formula & space group & functional & interband contribution to ε$_2$ at 3 eV & interband contribution to ε$_2$ at 5 eV \\
\hline
Ba$_2$CuAgP$_2$ & P$\bar{6}$m2, no. 187 & r2SCAN+rVV10 & 8.7 & 6.1 \\